Calculated properties

TcLi3H6 (Pnnm) / DFT (r2SCAN) / field gradient Vzz (Tc) -6.63 ×10²¹ V/m² / field gradient's asymmetry (Tc) 0.97 / quadrupole coupling size (Tc) 20.7 MHz / highest NQR line (Tc) 3.16 MHz
La7Bi (Fm-3m) / DFT (r2SCAN) / field gradient Vzz (Bi) 0.00 ×10²¹ V/m²